First-principles data

Crystal  Symmetry  expt.  Functional  Formation energy [eV per atom]
wurtzite MgSe  P63mc  MgSe (phase not stated): formation enthalpy -272.9 kJ/mol  SCAN  -1.45
hexagonal Ta₂ZnC  P6₃/mmc  -  r2SCAN  -0.45
orthorhombic InAlSe₃  Cmc2₁  -  r²SCAN+rVV10  -0.84
trigonal ordered Sc₀.₅Ga₀.₅N  P3m1  -  PBEsol  -1.14